Compound, Space group, Theory, Result
cubic calcium rhodium arsenide CaRhAs, P2₁3, PET-OMAD-S (machine-learned potential), unit cell volume 253.1 Å³; number of atoms in the cell 12
W2Si, P-31m, AM05, conventional cell volume (Z = 3) 156.0 Å³
cubic bismuth antimonide, Fm3̄m, MACE-MPA-0 (machine-learned potential), cell volume V 260.2 Å³; number of atoms in the cell 8
rhombohedral In₅NP₄, R3m, rev-vdW-DF2, "unit cell volume (hexagonal axes, 30 atoms) 730.0 Å³"
hexagonal Sc₂MoFe₃ intermetallic, P6₃/mmc, r2SCAN, unit cell volume 184.4 Å³; number of atoms in the cell 12; volume per atom 15.37 Å³
orthorhombic zinc aluminum gallium oxide Zn₄AlGa₃O₁₀, Fmm2, PBEsol, unit cell volume 758.1 Å³; number of formula units Z 4
tetragonal silver copper titanium sulfide Ag₂Cu₂TiS₄, I4̄2m, BLYP, cell volume V (18 atoms) 400.8 Å³
Ba2AgAs, R3m, r2SCAN, "cell volume (hexagonal axes, Z = 3) 479.9 Å³"
cubic CuSnBi intermetallic, F4̄3m, LDA, volume of the conventional unit cell 278.1 Å³; number of formula units Z 4; volume per atom 23.17 Å³
CdO, P63mc, vdW-DF2, volume of the conventional unit cell 141.3 Å³; number of atoms in the cell 8; volume per atom 17.66 Å³
orthorhombic barium tin ruthenium oxide BaSnRuO₅, Pbam, HSE06, volume of the conventional unit cell (32 atoms) 454.1 Å³; volume per atom 14.19 Å³
cubic cesium manganese hydride CsMnH₃, Pm3̄m, SevenNet-0 (machine-learned potential), cell volume (Z = 1) 68.17 Å³; volume per atom 13.63 Å³
orthorhombic Fe₂Co₃Ni₃ intermetallic, Pmc2₁, PBEsol, conventional cell volume 168.8 Å³; number of formula units Z 2
monoclinic Ru₄GeSi₃, Pm, RPBE, unit cell volume 114.7 Å³; number of formula units Z 1
Tl2Ba2CuO6, I4/mmm, vdW-DF-C09, unit-cell volume 344.8 Å³; number of atoms in the cell 22; volume per atom 15.67 Å³
tetragonal calcium ruthenium phosphide CaRu₂P₂, I4/mmm, PBEsol, cell volume (10 atoms) 156.6 Å³
monoclinic LiCoGe₂O₆, C2/c, r2SCAN+U, cell volume V 400.4 Å³; number of formula units Z 4
C16 Zr₂Ni, -, r2SCAN, volume of the unit cell 219.7 Å³; number of formula units Z 4
wurtzite CdTe, P63mc, PBE, volume of the unit cell (Z = 2) 143.7 Å³
tetragonal Co₄RuAl₃ intermetallic, P4mm, PBEsol, volume of the conventional unit cell (Z = 1) 95.72 Å³
monoclinic SnGe₃(SeO₃)₈, P2₁/c, r2SCAN+rVV10, unit cell volume 967.0 Å³; number of formula units Z 2
monoclinic copper(II) pyrophosphate, P2₁/c, SevenNet-0 (machine-learned potential), unit cell volume (22 atoms) 248.8 Å³; volume per atom 11.31 Å³
trigonal CsZnSbBr₆, P312, PET-OMat-S (machine-learned potential), unit cell volume 365.0 Å³; number of atoms in the cell 9; volume per atom 40.55 Å³
bcc sodium, -, PBE, unit cell volume (2 atoms) 74.04 Å³; volume per atom 37.02 Å³